[PBEsol+D3(BJ)] Bi3InS6 (R-3m, #166), R-3m order with 17% unlike pairs (remark: doubtful: it includes the strain energy of another functional's geometry): ΔE vs. R3m order = 0.909 meV per atom